Computed values

Calculations on YGaN2 in P3m1 with PBEsol yield a volume of the conventional unit cell (12 atoms) of 142.1 Å³ and a volume per atom of 11.85 Å³.

Calculations on Sr2Zn6In in P-3m1 with r2SCAN yield a unit cell volume (Z = 1) of 189.7 Å³.

With MS-B86bl, we obtain for V3Zn in Cmmm a unit-cell volume of 107.8 Å³ and a number of formula units Z of 2.

Calculations on La2CoNbS6 in P4/mmm with PBEsol yield a volume of the conventional unit cell (Z = 1) of 193.8 Å³ and a volume per atom of 19.38 Å³.

With r2SCAN, we obtain for BiAlO3 in P21/c a volume of the unit cell of 277.4 Å³ and a number of atoms in the cell of 20.

Calculations on SnGeSe2S2 in P2/m with optB88-vdW yield a volume of the unit cell of 142.1 Å³, a number of formula units Z of 1 and a volume per atom of 23.69 Å³.

Calculations on Mg2PbS3 in P-3m1 with PBEsol+D3(BJ) yield a unit cell volume of 116.0 Å³ and a number of formula units Z of 1.

With r2SCAN+rVV10, we obtain for CaC2As2 in P-1 a volume of the conventional unit cell (Z = 14) of 1246 Å³.